First-principles data

[r2SCAN] BaCa4Ge3 (P4/mmm): absolute value of eQV_zz/h at the calcium nucleus = 0.491 MHz, highest Ca NQR frequency = 0.095 MHz
[r²SCAN+rVV10 and r²SCAN] AgAlSe4Si (I-4, tetragonal): Fröhlich α (electrons) = 0.545, electron polaron stabilization energy = 17 meV, polaronic electron mass = 0.30 m₀, α_h = 1.16, E_b (hole polaron) = 37 meV, m* (hole polaron) = 1.5 m₀
[r²SCAN with HSE06 band edges] MgO5Te2 (Pbcn, orthorhombic), oxygen monovacancy, Wyckoff 8d, x = 0.19, y = 0.21, z = 0.18, optimal growth conditions for forming this defect (remark: further charges may be stable): energy of defect formation with the Fermi level at the gap centre = 1.39 eV
[r²SCAN+rVV10] La2SiO5(10-1) (P21/c) on SiO2(100) (I-42d): shortest nearest-neighbour distance across the interface = 1.62 angstrom